Simulation summary

When La3YAl4O12 [Im-3m] is calculated with PET-OMat-S (machine-learned potential), the unit cell volume is 434.2 Å³ and the number of atoms in the cell is 40. We ran CHGNet 0.3.0 (machine-learned potential) on KLaZrSnO$_{6}$ [I$\bar{4}$] and found that its unit cell volume is 280.8 Å³ and its number of atoms in the cell is 20. We ran DFT-PBEsol on CrRu5 [Cmmm] and found that its unit cell volume (Z = 2) is 157.0 Å³. When Cs$_{2}$NaNdF$_{6}$ (cesium sodium neodymium fluoride) [Fm$\bar{3}$m] is calculated with DFT (r2SCAN), the unit cell volume (Z = 4) is 774.4 Å³. We ran rev-vdW-DF2 on full-Heusler LiPd$_{2}$Ge and found that its unit cell volume is 220.5 Å³ and its number of formula units Z is 4. We ran AM05 on HfTaW2Mo4 [P4/mmm] and found that its unit cell volume is 127.8 Å³, its number of formula units Z is 1 and its volume per atom is 15.98 Å³. We ran PBEsol+D3(BJ) on NaLaSSe [R3m] and found that its unit cell volume (hexagonal axes) is 298.8 Å³, its number of atoms in the cell is 12 and its volume per atom is 24.90 Å³. When La$_{3}$SbAs$_{2}$ [Immm] is calculated with WC, the unit cell volume (Z = 2) is 365.3 Å³. When WVO$_{4}$ (tungsten vanadium oxide) [Pmn2$_{1}$] is calculated with DFT-PBEsol (remark: doubtful), the unit cell volume (12 atoms) is 124.6 Å³ and the volume per atom is 10.38 Å³. When LaFe4Sb12 [Im-3] is calculated with DFT-PBEsol, the unit cell volume is 741.9 Å³ and the number of formula units Z is 2. We ran PET-OMAD-S (machine-learned potential) on CsCl-type LuPd [Pm$\bar{3}$m] and found that its unit cell volume is 39.14 Å³ and its number of atoms in the cell is 2. When the Ta-Rh-Au compound TaRh$_{2}$Au [P4/mmm] is calculated with DFT (r2SCAN), the unit cell volume is 61.04 Å³ and the number of atoms in the cell is 4. We ran MACE-MPA-0 (machine-learned potential) on Ru2CuAl6 [C2/m] and found that its unit cell volume (Z = 2) is 249.5 Å³ and its volume per atom is 13.86 Å³. When the Zr-In-Al compound ZrInAl$_{2}$ [P4/mmm] is calculated with DFT-PBEsol, the unit cell volume is 73.86 Å³, the number of atoms in the cell is 4 and the volume per atom is 18.46 Å³. We ran DFT (r2SCAN) on CsBi2F7 [R-3m] and found that its unit cell volume (hexagonal axes) is 555.0 Å³ and its number of atoms in the cell is 30. When W4SeTe7 [Pm] is calculated with PBE+D3(BJ), the unit cell volume is 290.0 Å³, the number of formula units Z is 1 and the volume per atom is 24.17 Å³.